* Sn2CS in P63/mmc: GGA-PBEsol unit cell volume 140.7 Å³, number of formula units Z 2, volume per atom 17.59 Å³
* NiAlPt in P3m1: r²SCAN unit cell volume (6 atoms) 79.93 Å³
* Y3Sc3OsTe2 in P-62m: r²SCAN unit cell volume 222.0 Å³, number of atoms in the cell 9
* Ni3CuPd4Mn in Fmm2: MACE-MPA-0 (machine-learned potential) unit cell volume 484.6 Å³, number of formula units Z 4